Calculated properties

With r²SCAN+U, we obtain for Fe2V2O7 (C2/c) a cell volume V (Z = 4) of 598.4 Å³ and a volume per atom of 13.60 Å³.